Mn6FeSnN2 in P4/mmm by DFT-r2SCAN → energy above hull 23 meV/atom, cohesive energy 3.98 eV/atom, states at Fermi level 0.35 per eV per atom, unenhanced Sommerfeld coefficient 8.3 mJ/(mol K²), density 6.86 g/cm³, formation energy with spin-orbit coupling -0.293 eV/atom
Ca3Co2Ga7 in Cmmm, #65 by DFT-r2SCAN → energy above hull 142 meV/atom, cohesive energy 3.31 eV/atom, states at Fermi level 0.35 per eV per atom, unenhanced Sommerfeld coefficient 9.7 mJ/(mol K²), density 5.26 g/cm³
Co7Fe2Y3 in R-3m, #166 by DFT-r2SCAN → energy above hull 41 meV/atom, cohesive energy 4.68 eV/atom, states at Fermi level 0.63 per eV per atom, unenhanced Sommerfeld coefficient 17.8 mJ/(mol K²), density 7.38 g/cm³
Ga9MgY2 in P4/mmm, #123 by DFT-r2SCAN → energy above hull 75 meV/atom, cohesive energy 3.32 eV/atom, states at Fermi level 0.38 per eV per atom, unenhanced Sommerfeld coefficient 10.8 mJ/(mol K²), density 6.14 g/cm³